γ-selenium dioxide (Pmc21) ((001) in-plane biaxial strain of -3%) was studied in r2SCAN+D3(BJ), where its calculated energy band gap equals 4.12 eV. β-calcium chromite (at 600 kelvin) was studied in r2SCAN+U, where its median speed of the phonons responsible for heat conduction along the hardest heat-flow direction equals 3.2 km/s and its median lifetime of heat-carrying phonons along the direction of lowest thermal conductivity equals 4.3 ps. Within r2SCAN+rVV10, La4N2S3 (C2/m) is found to have a specific heat at constant volume at 298 K of 0.296 kJ/(kg K). Pd2AgGa6 (C2/m) was studied in r²SCAN, where its bare plasma frequency ωpl equals 5.79 eV, its r.m.s. Fermi speed equals 8.37 ×10⁵ m/s, its bulk resistivity × electron mean free path equals 13.1 ×10⁻¹⁶ Ω m², its lowest plasma frequency ωp equals 5.57 eV, its max. plasma freq. equals 6.00 eV and its electrical resistivity times electron mean free path (ρ·λ) for transport along the best axis equals 11.7 ×10⁻¹⁶ Ω m². Within HSE, the SrGa4O7 (31-1) surface (C2/c) (top layer O, then GaO, from the bulk band edges) is found to have a surface electron affinity χ of 3.51 eV. the MnTiO4 (11-1) surface (P21/c) (top layer O, then MnTiO2) was studied in r2SCAN+U, where its E_surf equals 1.05 J/m². Within r²SCAN, SrAg12 (I4/mmm) is found to have an optical dielectric constant (real part, 633 nm) of -17 and an ε2 at 633 nm of 4.8. Within r2SCAN+SOC, hole transport in Ba2MgSeO6 (Fm-3m) is found to have a thermoelectric power (TEP) at 900 K with doping of 1e+18 per cubic centimetre of 854 μV/K, a thermoelectric power (TEP) at 900 K with doping of 1e+19 per cubic centimetre of 659 μV/K, a thermoelectric power (TEP) at 900 K with doping of 1e+20 per cubic centimetre of 461 μV/K and a thermoelectric power (TEP) at 900 K with doping of 1e+21 per cubic centimetre of 263 μV/K. Within r²SCAN, YRhTe (F-43m) is found to have a ratio of bulk modulus to shear modulus of 2.16, a longitudinal sound velocity vL of 4.71 km/s, a transverse wave speed cT of 2.52 km/s, an average elastic wave velocity vm of 2.81 km/s, a Debye temperature of 295 K and an amorphous limit of the lattice thermal conductivity of 0.67 W/mK. Within r2SCAN+SOC, electrons in Ag2B2Se3S (C2) is found to have a thermoelectric power (TEP) at 900 K with doping of 1e+18 per cubic centimetre of -521 μV/K, a thermoelectric power (TEP) at 900 K with doping of 1e+19 per cubic centimetre of -328 μV/K, a thermoelectric power (TEP) at 900 K with doping of 1e+20 per cubic centimetre of -173 μV/K and a thermoelectric power (TEP) at 900 K with doping of 1e+21 per cubic centimetre of -112 μV/K. Within r2SCAN+U, CrW2O6 (P3) is found to have a distance between the nearest tungsten and oxygen atoms of 1.90 angstrom and a distance between the nearest chromium and oxygen atoms of 1.95 angstrom. the Y3CuSnS7 (11-20) surface (P63) (top layer Y, then Y and 2 S) was studied in r²SCAN, where its occupied surface-state level above the bulk VBM equals 0.17 eV, its energy separation of unfilled surface states below the conduction-band bottom equals 0.30 eV and its average surface stress (fxx + fyy)/2 (positive in tension) equals -0.4 N/m.